Calculated properties

crystal, space group, method, elastic stiffness constant C11 [GPa], elastic stiffness constant C12 [GPa], elastic stiffness constant C13 [GPa], elastic stiffness constant C22 [GPa], elastic stiffness constant C23 [GPa], elastic stiffness constant C33 [GPa]
ScPd6Cu5, Cmmm, r2SCAN meta-GGA, 262, 75.7, 153, 263, 155, 181